Computed values

Formula	Space group	System	Theory	Remark	Result
ordered Al1.5Ga0.5O3	Pc	uniaxial strain ε = -1% along [010]	r2SCAN	-	elastic strain energy 1.110 meV atom⁻¹; σ (uniaxial, tension positive) -4.186 GPa
Ni4AgPdSn8	C2/m	-3% biaxial strain in the (001) plane	r2SCAN+rVV10	doubtful	elastic strain energy 20.25 meV atom⁻¹
Pb5SnS4Se2	P-3m1	+1.2% biaxial strain parallel to (11-20)	r2SCAN+rVV10	-	elastic strain energy 2.530 meV atom⁻¹; mean in-plane stress (negative in compression) 1.241 GPa
scheelite-type barium tungstate	I41/a	[001], [110] shear strain component = +4.5%	PET-MAD-S 1.6 (machine-learned potential)	-	elastic strain energy 2.822 meV atom⁻¹; shear stress τ 1.188 GPa
As2OSeS	P1	-2.4% (010) biaxial strain, out-of-plane dimension fixed	r2SCAN+D3(BJ)	-	elastic strain energy 4.251 meV atom⁻¹; mean in-plane stress (negative in compression) -1.410 GPa
KInO2	P63/mmc	+2% (11-20) biaxial strain, out-of-plane dimension fixed	MACE-MPA-0 (machine-learned potential)	-	elastic strain energy 6.692 meV atom⁻¹; mean in-plane stress (negative in compression) 3.367 GPa
IGZO	R3m	uniaxial strain ε = -4.5% along [11-20]	r2SCAN	-	elastic strain energy 13.48 meV atom⁻¹; σ (uniaxial, tension positive) -8.381 GPa
Na3AuTe2	I4132	uniaxial strain ε = +3.6% along [111]	r2SCAN	-	elastic strain energy 2.592 meV atom⁻¹; σ (uniaxial, tension positive) 0.850 GPa
half-Heusler TiPtGe	F-43m	+1% uniaxial strain along [111]	rMS-RPBEl	-	elastic strain energy 1.147 meV atom⁻¹; σ (uniaxial, tension positive) 2.266 GPa
CaFe2Si2	I4/mmm	uniaxial strain ε = -1% along [001]	HSE06	doubtful	elastic strain energy 0.650 meV atom⁻¹; σ (uniaxial, tension positive) -1.369 GPa
zinc-blende GaN	F-43m	-1% biaxial strain in the (110) plane	PBEsol	-	elastic strain energy 2.976 meV atom⁻¹; mean in-plane stress (negative in compression) -4.107 GPa
α-GeTe	R3m	+2.25% shear strain between [0001] and [1-100]	optB88-vdW	-	elastic strain energy 1.050 meV atom⁻¹; shear stress τ 0.486 GPa
Zr8OsRu	P-1	-0.8% uniaxial strain along [001]	PET-OMat-S (machine-learned potential)	-	elastic strain energy 0.602 meV atom⁻¹; σ (uniaxial, tension positive) -1.182 GPa
Ca4Si2Se7S	Pm	+1.6% biaxial strain in the (100) plane, other dimensions held	r2SCAN	-	elastic strain energy 3.211 meV atom⁻¹; mean in-plane stress (negative in compression) 1.198 GPa
Nb2Mo5	C2/m	-3% biaxial strain parallel to (001)	PET-OMAD-S (machine-learned potential)	-	elastic strain energy 35.48 meV atom⁻¹; mean in-plane stress (negative in compression) -12.46 GPa
orthorhombic zinc silicon nitride	-	[001], [100] shear strain component = +5.4%	PET-OMAD-S (machine-learned potential)	-	elastic strain energy 8.257 meV atom⁻¹; shear stress τ 4.804 GPa